## TaMoO₄ (space group Cmmm, No. 65)
r2SCAN meta-GGA results
unit-cell volume (Z = 2): 136.8 Å³

## SrHfO₃ (space group P4/mbm, No. 127)
r2SCAN meta-GGA results
unit-cell volume (10 atoms): 137.2 Å³
volume per atom: 13.72 Å³

## CoNiCuGe₂ (space group Pmma, No. 51)
r2SCAN meta-GGA results
unit-cell volume (Z = 2): 127.2 Å³
volume per atom: 12.72 Å³

## GaSi₂N₂ (space group P3̄m1, No. 164)
r2SCAN+rVV10 results
unit-cell volume (10 atoms): 138.0 Å³

## Hf4Fe2PdPtSb4 (space group I-4)
HSE06 hybrid DFT results
unit-cell volume: 470.2 Å³
number of atoms in the cell: 24

## ordered Sr₀.₇₅Ba₀.₂₅S (space group Cmmm, No. 65)
SCAN+rVV10 results
unit-cell volume (16 atoms): 458.2 Å³

## hcp Cu
r2SCAN meta-GGA results
unit-cell volume (2 atoms): 23.00 Å³

## Sr2Au (space group Fm-3m)
DFT (PBEsol) results
unit-cell volume: 428.7 Å³
number of atoms in the cell: 12

## Sc₂B (space group P6̄m2, No. 187)
r2SCAN meta-GGA results
unit-cell volume (36 atoms): 617.8 Å³

## La₂Y₃ (space group R3̄m, No. 166)
DFT (PBEsol) results
unit-cell volume (hexagonal axes): 482.4 Å³
number of atoms in the cell: 15
volume per atom: 32.16 Å³

## Ga₄SiC₄ (space group P6₃mc, No. 186)
DFT (PBEsol) results
unit-cell volume: 212.8 Å³
number of formula units Z: 2

## LaRu (space group Pnma, No. 62)
r2SCAN meta-GGA results
unit-cell volume: 205.1 Å³
number of atoms in the cell: 8